1. tetragonal AgAuMn in I4mm, No. 107: rMS-RPBEl density of states within about 0.2 eV of the Fermi level 0.316 states/eV per atom, mean Fermi velocity 8.108 10⁵ m/s, spin polarisation near the Fermi level -10.27 %, largest spin moment on one atom 4.022 μB
2. cubic AgV3 in Pm-3m, No. 221, under an applied pressure of 5 GPa: PBEsol+SOC density of states within about 0.2 eV of the Fermi level 1.640 states/eV per atom, mean Fermi velocity 2.411 10⁵ m/s
3. tetragonal BaCdPt in P4/nmm, No. 129: r2SCAN density of states within about 0.2 eV of the Fermi level 0.271 states/eV per atom
4. trigonal Mo4NbZr in P-3m1, No. 164, using the WNbMo4 cell parameters: r2SCAN density of states within about 0.2 eV of the Fermi level 0.610 states/eV per atom